Computed values

At the r2SCAN level, GaAl3P3As [Pm] shows a unit cell volume (8 atoms) of 168.0 Å³.
According to r2SCAN+rVV10, rhombohedral BaTiF6 (barium hexafluorotitanate) [R-3m] has a volume of the unit cell (hexagonal axes, 24 atoms) of 336.5 Å³.
At the r2SCANh level, LiNbO3-type zinc metastannate [R3c] shows a volume of the unit cell (hexagonal axes) of 333.9 Å³, a number of atoms in the cell of 30 and a volume per atom of 11.13 Å³.
According to HSE06, CuF3 [R-3c] (remark: doubtful) has a volume of the unit cell (hexagonal axes, Z = 6) of 312.4 Å³ and a volume per atom of 13.02 Å³.
According to r2SCAN+rVV10, triclinic As2Au2F12Se6 [P-1] has a cell volume V of 371.1 Å³ and a number of atoms in the cell of 22.
At the HSEsol level, tetragonal Cl4PdSr [I4/mcm] shows a cell volume V of 591.7 Å³ and a number of formula units Z of 4.
At the r2SCAN level, monazite-type calcium sulfate [P21/c] shows a unit cell volume of 284.9 Å³ and a number of atoms in the cell of 24.
At the r2SCAN level, Y4HfN5 [R-3m] shows a unit cell volume (hexagonal axes, Z = 3) of 417.0 Å³.
At the r2SCAN level, monoclinic CoHfV2 [P21/m] shows a unit cell volume of 349.0 Å³ and a number of atoms in the cell of 24.
According to PET-OMat-S (machine-learned potential), ε-Ti2N [P42/mnm] has a cell volume V of 74.66 Å³ and a number of atoms in the cell of 6.
According to PBEsol, tetragonal PbSe5Sn4 [I4/m] has a volume of the conventional unit cell (Z = 2) of 535.0 Å³.
According to r2SCAN+rVV10, monoclinic C6H5CuN4O2S [P21/c] has a conventional cell volume of 814.7 Å³ and a number of atoms in the cell of 76.
At the r2SCAN level, tetragonal As2CuGaLi2 [I-42d] shows a cell volume (24 atoms) of 399.6 Å³.
At the rVV10 level, monoclinic NbSeSnTe3 [Pm] shows a cell volume (Z = 1) of 182.4 Å³.
At the PBEsol level, RbTaO3 [Pm-3m] shows a cell volume V of 65.10 Å³ and a number of atoms in the cell of 5.
According to r2SCAN, tetragonal HfN2STi [I4mm] has a conventional cell volume (Z = 2) of 183.1 Å³.